We ran r2SCAN on TiNa2F6 [No. 150] and found that its Raman shift Δν̃ of the most intense peak is 599 cm-1, its percent area of the most intense Raman band is 42, its Raman efficiency dS/dΩ of the most intense line is 38 ×10⁻⁹ per cm per sr, its total Raman scattering efficiency is 90 ×10⁻⁹ per cm per sr and its mean ε∞ is 2.06.